Calculated properties

r²SCAN+rVV10 gives the ferroelectric orthorhombic ZrO2(110)/RuAl(110) interface (remark: this method missed its lab check) an optical dielectric constant of the film along the surface normal of 5.12.